Calculated properties

compound & space group & system & functional & remark & result \\
\hline
monoclinic ZrO$_{2}$ & P2$_{1}$/c, #14 & Sc$_{Zr}$-Ca$_{Zr}$ pair & PBE0 & the host may rearrange around Ca_Zr–Sc_Zr(0); the host may rearrange around Ca_Zr(0) & pair binding energy ((Ca$_{Zr}$-Sc$_{Zr}$)$^{0}$ formed from Ca$_{Zr}^{0}$ + Sc$_{Zr}^{0}$, positive means attraction) 0.85 eV \\
ZnO (zinc oxide) & - & S$_{O}$-Li$_{Zn}$ pair & PBE0 & Li_Zn probably holds its hole too weakly here; the host may rearrange around S_O(+2) & pair binding energy ((Li$_{Zn}$-S$_{O}$)$^{+}$ formed from Li$_{Zn}^{-}$ + S$_{O}^{2+}$, positive means attraction) 1.77 eV \\
low quartz (SiO$_{2}$) & - & Li$_{i}$-Hf$_{Si}$ pair & HSE06 & the host may rearrange around Hf_Si–Li_i(-1); the host may rearrange around Li_i(-1) & pair binding energy (n-type limit, E$_{F}$ = E$_{c}$, positive means attraction) 1.19 eV \\
monoclinic HfO$_{2}$ & - & Sn$_{Hf}$-Sc$_{Hf}$ pair & PBE0 & - & pair binding energy ((Sc$_{Hf}$-Sn$_{Hf}$)$^{0}$ formed from Sc$_{Hf}^{0}$ + Sn$_{Hf}^{0}$, positive means attraction) 0.02 eV; pair binding energy ((Sc$_{Hf}$-Sn$_{Hf}$)$^{-}$ formed from Sc$_{Hf}^{-}$ + Sn$_{Hf}^{0}$, positive means attraction) 0.03 eV; pair binding energy ((Sc$_{Hf}$-Sn$_{Hf}$)$^{3-}$ formed from Sc$_{Hf}^{-}$ + Sn$_{Hf}^{2-}$, positive means attraction) -0.26 eV \\
α-Al$_{2}$O$_{3}$ & R-3c, #167 & V$_{O}$-C$_{Al}$ pair & HSE06 & C_Al–v_O(-1) can rearrange into a lower defect; C_Al–v_O can rearrange into a lower defect & pair binding energy ((C$_{Al}$-V$_{O}$)$^{-}$ formed from C$_{Al}^{-}$ + V$_{O}^{0}$, positive means attraction) 2.51 eV \\
beta-Ga$_{2}$O$_{3}$ & - & S$_{O}$-Li$_{Ga}$ pair & HSE06 & Li_Ga–S_O(+4) has rearranged away from the named sites; S_O(+4) may not be converged; the host may rearrange around S_O(+4) & pair binding energy ((Li$_{Ga}$-S$_{O}$)$^{4+}$ formed from Li$_{Ga}^{0}$ + S$_{O}^{4+}$, positive means attraction) 6.43 eV \\
rutile SnO2 & P42/mnm & N on O's site next to Nb on Sn's site & HSE06 & N_O–Nb_Sn(+6) may not be converged; the host may rearrange around N_O–Nb_Sn(+6); N_O(+5) can rearrange into a lower defect; N_O(+5) may not be converged; the host may rearrange around N_O(+5) & pair binding energy ((N$_{O}$-Nb$_{Sn}$)$^{6+}$ formed from N$_{O}^{5+}$ + Nb$_{Sn}^{+}$, positive means attraction) -0.27 eV \\
hexagonal La$_{2}$O$_{3}$ & - & Y$_{La}$-Sr$_{La}$ pair & HSE06 & - & pair binding energy (E$_{F}$ = E$_{v}$ + E$_{g}$/2, positive means attraction) 0.01 eV; pair binding energy (neutral pair from neutral constituents, positive means attraction) 0.17 eV \\